crystal; space group; theory; result
SiCCl2F6; P-42m, tetragonal; r2SCAN+rVV10; "unit cell volume (20 atoms) 354.8 Å³; volume per atom 17.74 Å³"
CsNb6W3Si18N36; P-6m2, hexagonal; r²SCAN; "cell volume 873.6 Å³; number of formula units Z 1"